Simulation summary

When Ru₅Rh (Cm) is calculated with GGA-PBEsol, the shear modulus is 199 GPa and the Young's modulus is 499 GPa.
When Ba₄Y₂Fe₂O₁₁ (Pmc2₁) is calculated with r²SCAN+U, the shear modulus is 54.4 GPa, the Young's modulus is 138 GPa, the Poisson ratio is 0.27, the density is 5.65 g/cm³, the hydrostatic bulk modulus is 99.8 GPa and the universal anisotropy index is 0.09.
We ran r²SCAN on Cu10Sn3 (P63/m) and found that its shear modulus is 49.4 GPa, its Young's modulus is 131 GPa, its Poisson ratio is 0.33, its density is 9.13 g/cm³, its hydrostatic bulk modulus is 129 GPa and its universal anisotropy index is 0.13. Measurements on Cu10Sn3 (ζ-bronze, P63) find a density of 8.95 g/cm³ (directly measured density).
When Ti4SiB7 (P-3m1) is calculated with r²SCAN, the shear modulus is 213 GPa and the Young's modulus is 489 GPa.
When MgAl₄O₇ (C2/c) is calculated with r²SCAN, the shear modulus is 59.3 GPa, the Young's modulus is 156 GPa, the Poisson ratio is 0.32, the density is 3.00 g/cm³, the hydrostatic bulk modulus is 140 GPa and the universal anisotropy index is 1.2. In the lab, MgAl4O7 (spinel, Fd-3m) shows a density of 3.63 g/cm³ (synthetic, alumina-rich).
We ran r²SCAN+rVV10 on BaAg₂GeSe₂S₂ (C2) and found that its shear modulus is 17.6 GPa, its Young's modulus is 46.7 GPa, its Poisson ratio is 0.32, its density is 5.42 g/cm³, its hydrostatic bulk modulus is 40.8 GPa and its universal anisotropy index is 0.62.
When Cu₅AgBe₄ (P4mm) is calculated with r²SCAN, the shear modulus is 69 GPa and the Young's modulus is 180 GPa.
When YMoN2 (Pnma) is calculated with r²SCAN, the shear modulus is 148 GPa and the Young's modulus is 364 GPa.
We ran r²SCAN+rVV10 on AsO₂ (P1̄) and found that its shear modulus is 24.2 GPa, its Young's modulus is 59.2 GPa, its Poisson ratio is 0.22, its density is 4.50 g/cm³, its hydrostatic bulk modulus is 27.5 GPa and its universal anisotropy index is 4.1.
We ran r²SCAN on Nb₁₅Rh (Pm3̄m) and found that its shear modulus is 47.6 GPa, its Young's modulus is 132 GPa, its Poisson ratio is 0.38, its density is 8.79 g/cm³, its hydrostatic bulk modulus is 183 GPa and its universal anisotropy index is 0.76.
When CaNi₄Zn (Cmmm) is calculated with r²SCAN+rVV10, the shear modulus is 66 GPa and the Young's modulus is 169 GPa.
We ran r²SCAN on Sc2PdAg (Fm-3m) and found that its shear modulus is 32.8 GPa, its Young's modulus is 89.2 GPa, its Poisson ratio is 0.36, its density is 6.70 g/cm³, its hydrostatic bulk modulus is 105 GPa and its universal anisotropy index is 0.14.